Simulation summary

Zr migration by the interstitial mechanism in MoS2 (space group P63/mmc) (bulk 2H, charge 0) was studied in DFT-HSE06 (remark: In r2SCAN a form with the displaced host atom further from the guest, or the host further rearranged, lies up to 0.3 eV below the lowest compact form), where its ΔE_m for migration in the (0 0 1) plane equals 1.30 eV.

Within DFT-HSE06, the (11-20) surface of Hf2PSe (space group R3m) (7.2 Å film) (remark: doubtful: it includes the strain energy of another functional's geometry) is found to have a surface energy γ of 1.3 J/m².

Within r²SCAN+U+rVV10, Cs2RbMn3Cl9 (space group R-3m) is found to have an electron effective mass for density of states calculations of 5.7 m0, an effective density of states in the conduction band at 300 K of 3.4e+20 per cm³, an energy separation to the next conduction band of the same spin of 0.01 eV, a m_h* of 7.1 m0, a DOS effective mass m*_DOS (holes) of 11 m0 and a N_v at 300 K of 9e+20 per cm³.

Within DFT-r2SCAN, Rh2FeSb (space group I4/mmm) is found to have a bare intraband plasma frequency ħω_p of 5.27 eV, a minimum unscreened plasma energy over polarizations of 4.65 eV, a solar-weighted absorptance of an optically thick sample of 44 %, a fraction of daylight transmitted by a 10-nm-thick film of 19 % and a ⟨ε_2^inter⟩ (800–2500 nm) of 23.

monoclinic copper germanium sulfide was studied in TASK, where its calculated offset of the lowest direct gap above the band gap from the TASK meta-GGA equals 0.00 eV.

La2PN (space group P2/c) was studied in DFT-r2SCAN, where its number of 2p electrons per nitrogen atom in filled states equals 3.9 and its occupied N 2p band centre relative to the VBM equals -1.88 eV.

Within r²SCAN with HSE06 band edges, the Ru2Si/Si(100) metal-semiconductor junction, with Au segregation (remark: this method failed its lab check) is found to have an electron injection barrier of 0.59 eV and a hole injection barrier of 0.52 eV.

Within DFT-r2SCAN, Au2CaSnS3Te (space group Cm) is found to have a formation energy of -0.6 eV atom⁻¹.

Within DFT (LDA), a neutral boron-site vacancy in Ru2NiB2 (space group P4/mbm) (40-atom cell) is found to have a density of states within about 0.4 eV of the Fermi energy of 0.654 states/eV per atom.

Within DFT-r2SCAN, FeCo2Zn (space group P4/mmm) is found to have an average partial charge on iron by Bader partitioning of 0.27 e, an average partial charge on cobalt by Bader partitioning of -0.16 e and an average partial charge on zinc by Bader partitioning of 0.05 e.

OsRuFe2P8 (space group C2/m) was studied in DFT-HSE06, where its ω_max(Γ) of the simulation cell equals 522.3 cm-1 and its alloy formation enthalpy from the P2/m parent compounds RuFeP4 and OsFeP4 equals -0.779 meV atom⁻¹.

KTlRuF6 (space group I-4m2) was studied in DFT-HSE06, where its calculated band-gap energy equals 2.6 eV.